We ran r2SCAN+U+rVV10 and HSE06 on Cl10CoW2 [Cc, No. 9] and found that its ε_inf is 5.30, its ionic dielectric constant is 2.10, its n is 2.30, its birefringence is 0.925, its reflectivity below the band gap is 0.156 and its electronic part of the polarisability (αel) is 44.6 Å³ per formula unit.

We ran PET-OMat-S (machine-learned potential) on ordered Hf3Al0.5Ga0.5N [Amm2, No. 38] ([001] axis strained uniaxially by +1.6%) and found that its strain energy per atom is 2.029 meV/atom and its axial stress under uniaxial loading (tensile positive) is 2.319 GPa.

We ran r2SCAN on the (321) surface of RaRh2P4 [I4/mmm] and found that its surface formation energy is 0.70 J/m^2.

When B6Ti3V2 [Cmmm, No. 65] is calculated with r2SCAN, the L* (CIELAB colour) is 76, the color coordinate a* is 0.00, the CIELAB b* is -1 and the chroma in the CIE L*a*b* colour space is 1.

We ran r2SCAN on CaO11P2Ta2 [C2/c, No. 15] and found that its average self-force constant of Ca is 124 N/m, its average self-force constant of Ta is 562 N/m, its average self-force constant of P is 997 N/m and its average self-force constant of O is 326 N/m.

We ran HSE06+SOC on p-type transport in lithium peroxide (Li2O2) [P-62m, No. 189] and found that its thermopower at 300 K for a doping level of 1e+18 cm⁻³ is 659 μV K⁻¹, its thermopower at 300 K for a doping level of 1e+19 cm⁻³ is 462 μV K⁻¹, its thermopower at 300 K for a doping level of 1e+20 cm⁻³ is 270 μV K⁻¹ and its thermopower at 300 K for a doping level of 1e+21 cm⁻³ is 106 μV K⁻¹.

We ran PBEsol+DMFT on HfV3O6 [R-3] (-0.8% biaxial strain in the (0001) plane) and found that its largest lasting magnetic moment of any d shell in the paramagnetic regime is 0.000 μB and its largest instantaneous d-electron local moment is 1.619 μB.

We ran rVV10 on Co substituting for Sn (6-fold site) in Sn3O4 [P21/c] (1 in 12) and found that its total spin magnetic moment of the cell is 1 μB and its highest spin moment of any atom is 0.764 μB.

We ran r2SCAN on K2NaCuF6 [Fm-3m] and found that its single-crystal elastic constant C11 is 108 GPa, its single-crystal elastic constant C12 is 24.3 GPa and its single-crystal elastic constant C44 is 24.9 GPa.

We ran r2SCAN with HSE06 band edges on Ti vacancy in BaMg3TiN4 [Cm] (remark: further charges may be stable) and found that its (2+/+) level relative to the valence band maximum is 1.16 eV, its (2+/+) level's depth below the conduction band minimum is 2.17 eV, its (+/2−) level relative to the valence band maximum is 1.45 eV, its (+/2−) level's depth below the conduction band minimum is 1.88 eV, its (2−/3−) level relative to the valence band maximum is 1.60 eV and its (2−/3−) level's depth below the conduction band minimum is 1.72 eV.

We ran HSE06 on O5Ti4 [I4/m, No. 87] ((001) in-plane biaxial strain of +2%) and found that its mean atomic volume is 10.2 Å³/atom.

When Cu4Mg3Y2 [C2/m, No. 12] is calculated with r2SCAN, the Drude plasma energy ħΩ_p is 3.99 eV, the RMS Fermi velocity is 4.66 ×10⁵ m/s, the ρ0λ product is 16.0 ×10⁻¹⁶ Ω m², the ħω_p,min is 3.46 eV, the largest principal value of ωp is 4.69 eV and the ρ0λ along the best axis is 12.6 ×10⁻¹⁶ Ω m².